{"compound": "LaYGaAl", "space_group": "F-43m", "method": "r2SCAN", "interband imaginary permittivity ε″ at 0.5 eV": 3.0, "interband imaginary permittivity ε″ at 0.75 eV": 17, "interband imaginary permittivity ε″ at 1 eV": 27, "interband imaginary permittivity ε″ at 1.25 eV": 41, "interband imaginary permittivity ε″ at 1.5 eV": 49, "interband imaginary permittivity ε″ at 2 eV": 27}
{"compound": "ZnAu2O4", "space_group": "I41/amd", "system": "(001) surface", "method": "r2SCAN+U", "remark": "may be polar", "surface energy σ [J m-2]": 0.8}
{"compound": "Ca2CrVO7", "space_group": "#8", "method": "r2SCAN+U", "electron density-of-states effective mass [m0]": 4.7, "effective density of states at the conduction band edge at 300 K [cm⁻³]": 2.5e+20, "CB1–CB2 separation within the CBM spin channel [eV]": 1.15, "energy of the opposite-spin conduction band minimum above the CBM [eV]": 0.74, "hole eff. mass [m0]": 4.1, "density of states effective mass of holes [m0]": 2.3}
{"compound": "Ca3BCNCl2", "space_group": "#62", "method": "r2SCAN", "band gap pressure coefficient [meV/GPa]": -25.3, "calculated band-gap deformation potential dE_g/d ln V [eV]": 1.47, "calculated logarithmic volume derivative of the minimum direct bandgap [eV]": 1.47, "bulk modulus −V(∂P/∂V) [GPa]": 58.1}
{"compound": "Sr5SnSe6", "space_group": "#12", "system": "hole-type charge carriers", "method": "r2SCAN with spin–orbit coupling", "highest power factor normalised by the relaxation time at 300 K [×10¹⁰ W/(m K² s)]": 13, "highest power factor normalised by the relaxation time at 600 K [×10¹⁰ W/(m K² s)]": 15, "highest power factor normalised by the relaxation time at 900 K [×10¹⁰ W/(m K² s)]": 13}
{"compound": "La4Co3FeO12", "space_group": "#2", "method": "r2SCAN", "ΔHf [eV per atom]": -2.6}
{"compound": "Cr(SeO3)2", "space_group": "#14", "method": "r2SCAN+U", "bulk-to-shear modulus ratio": 1.45, "vl [km s⁻¹]": 4.22, "vt [km s⁻¹]": 2.53, "average sound velocity [km s⁻¹]": 2.80, "θD [K]": 343, "glass limit of κ_lat [W/mK]": 0.87}
{"compound": "Sr3AgPd2Zn3Ga3", "space_group": "#8", "method": "r2SCAN", "calculated band-gap energy [eV]": 0.0}
{"compound": "LaAuCuGa2", "space_group": "#129", "system": "-0.5% biaxial strain parallel to (001)", "method": "r2SCAN", "calculated band-gap energy [eV]": 0.0}
{"compound": "Sr4Mo3O10", "space_group": "#139", "method": "r2SCAN", "cell volume per atom [Å³ per atom]": 13}
{"compound": "Cd2Sn2Sb3P", "space_group": "C2", "method": "r2SCAN+rVV10", "net magnetic moment μ [μB per atom]": 0.0}
{"compound": "HgCdGeO4", "space_group": "#63", "method": "r2SCAN", "cell volume per atom [Å³ per atom]": 14}
{"compound": "Ca4AsPO", "space_group": "#107", "method": "r2SCAN", "remark": "signs depend on the cell's orientation", "second-order NLO tensor element d33 [pm/V]": 1.97, "second-order NLO tensor element d31 [pm/V]": -0.92}
{"compound": "Ru4Zn2AlGe", "space_group": "#123", "method": "PBEsol", "ΔHf [eV per atom]": -0.2}
{"compound": "C4H4S2", "space_group": "#4", "method": "HSE06+BSE", "binding energy Eb of the lowest-energy direct exciton [eV]": 2.291, "excitation energy of the lowest-lying bright excitonic state [eV]": 1.942}
{"compound": "RbKAgAs", "space_group": "#40", "method": "r2SCAN+rVV10", "nearest-neighbour Ag–As distance [Å]": 2.54, "nearest-neighbour K–As distance [Å]": 3.44, "nearest-neighbour Rb–K distance [Å]": 3.47}